ordered Sn₀.₂₅Ge₀.₂₅Si₀.₅ [I4̄2d] by DFT (r2SCAN) -> electron Frohlich coupling 0.007, electron polaron binding 0.19 meV, electron polaron mass 0.26 m_e, hole Frohlich coupling 0.007, hole polaron binding 0.18 meV
microcline (KAlSi₃O₈) by DFT (r2SCAN) -> electron Frohlich coupling 2.76, electron polaron binding 177 meV, electron polaron mass 0.89 m_e, hole Frohlich coupling 10.1, mean longitudinal polar phonon 62 meV
CaAlO(BO₃) [Ccc2] by DFT (r2SCAN) -> electron Frohlich coupling 2.65, electron polaron binding 178 meV, electron polaron mass 0.91 m_e, hole Frohlich coupling 13.6, mean longitudinal polar phonon 65 meV
Sr₃B₂N₄ [Pm3̄m] by DFT (r2SCAN) -> electron Frohlich coupling 2.12, electron polaron binding 98 meV, electron polaron mass 0.59 m_e, hole Frohlich coupling 3.20, hole polaron binding 150 meV, hole polaron mass 1.9 m_e
CuBO₂ [I4̄2d] by DFT (r2SCAN) -> electron Frohlich coupling 1.35, electron polaron binding 113 meV, electron polaron mass 0.68 m_e, hole Frohlich coupling 5.38, mean longitudinal polar phonon 82 meV
stibnite Sb2S3 [Pnma] by r²SCAN+rVV10 and r²SCAN -> electron Frohlich coupling 1.45, electron polaron binding 36 meV, electron polaron mass 0.70 m_e, hole Frohlich coupling 1.41, hole polaron binding 36 meV, hole polaron mass 0.85 m_e
C₁₀H₆CaN₄O₄ [I4₁/amd] by r²SCAN+rVV10 and r²SCAN -> electron Frohlich coupling 8.13, mean longitudinal polar phonon 28 meV
CaBi2O5 [Pbca] by DFT (r2SCAN) -> electron Frohlich coupling 1.80, electron polaron binding 93 meV, electron polaron mass 0.80 m_e, mean longitudinal polar phonon 50 meV
potassium difluoroiodate [Pca2₁] by DFT (r2SCAN) -> electron Frohlich coupling 5.85, hole Frohlich coupling 12.3, mean longitudinal polar phonon 36 meV
Sr₃Lu₄O₉ [R3] by DFT (r2SCAN) -> electron Frohlich coupling 2.09, electron polaron binding 126 meV, electron polaron mass 0.64 m_e, hole Frohlich coupling 4.82, hole polaron binding 307 meV, mean longitudinal polar phonon 59 meV
magnesium dititanate [P2₁] by DFT (r2SCAN) -> electron Frohlich coupling 4.25, electron polaron binding 395 meV, hole Frohlich coupling 3.90, hole polaron binding 366 meV, mean longitudinal polar phonon 88 meV
Mg₂ZnO₃ [Cmc2₁] by DFT (r2SCAN) -> electron Frohlich coupling 1.24, electron polaron binding 101 meV, electron polaron mass 0.43 m_e, hole polaron binding 349 meV, mean longitudinal polar phonon 80 meV
thallium(III) fluoride [Pnma] by DFT (r2SCAN) -> electron Frohlich coupling 2.17, electron polaron binding 92 meV, electron polaron mass 0.48 m_e, hole Frohlich coupling 11.2, mean longitudinal polar phonon 41 meV
monoclinic sodium hexafluoroaluminate by DFT (r2SCAN) -> electron Frohlich coupling 4.95, electron polaron binding 257 meV, electron polaron mass 2.2 m_e, hole Frohlich coupling 31.1, mean longitudinal polar phonon 48 meV
Na2ZrGe2O7 [P-1] by DFT (r2SCAN) -> electron Frohlich coupling 2.49, electron polaron binding 161 meV, electron polaron mass 0.80 m_e, hole Frohlich coupling 8.66, mean longitudinal polar phonon 62 meV
ordered Mg₀.₅Zn₀.₅Te [Pmn2₁] by r²SCAN+rVV10 and r²SCAN -> electron Frohlich coupling 0.424, electron polaron binding 13 meV, electron polaron mass 0.20 m_e, hole Frohlich coupling 0.835, hole polaron binding 25 meV, mean longitudinal polar phonon 30 meV
ordered Ba₀.₅Ca₀.₅Te₂ [P4/nbm] by r²SCAN+rVV10 and r²SCAN -> electron Frohlich coupling 0.892, electron polaron binding 17 meV, electron polaron mass 0.54 m_e, hole Frohlich coupling 0.734, hole polaron binding 14 meV, hole polaron mass 0.41 m_e
Bi₄O₇ [P1̄] by DFT (r2SCAN) -> electron Frohlich coupling 2.87, electron polaron binding 138 meV, electron polaron mass 2.6 m_e, mean longitudinal polar phonon 46 meV
AgAlO2 [P63/mmc] by DFT (r2SCAN) -> electron Frohlich coupling 1.04, electron polaron binding 69 meV, electron polaron mass 0.64 m_e, hole Frohlich coupling 2.57, hole polaron binding 177 meV, hole polaron mass 4.4 m_e
body-centered orthorhombic beryllium hydride by DFT (r2SCAN) -> electron Frohlich coupling 0.757, electron polaron binding 122 meV, electron polaron mass 0.65 m_e, mean longitudinal polar phonon 160 meV
RbGa₃ [I4̄m2] by DFT (r2SCAN) -> electron Frohlich coupling 0.139, electron polaron binding 1.9 meV, electron polaron mass 0.94 m_e, mean longitudinal polar phonon 13 meV
Cu₂CdO₄ [I4₁/a] by DFT (r2SCAN) -> electron Frohlich coupling 0.811, electron polaron binding 30 meV, electron polaron mass 2.0 m_e, hole Frohlich coupling 1.16, hole polaron binding 43 meV, hole polaron mass 3.8 m_e
Sn(SO₄)₂·2H₂O [P2₁/c] by r²SCAN+rVV10 and r²SCAN -> electron Frohlich coupling 3.23, electron polaron binding 225 meV, electron polaron mass 1.7 m_e, hole Frohlich coupling 8.58, mean longitudinal polar phonon 67 meV
CaP2O6 [P21/c] by DFT (r2SCAN) -> electron Frohlich coupling 2.80, electron polaron binding 187 meV, electron polaron mass 0.99 m_e, mean longitudinal polar phonon 64 meV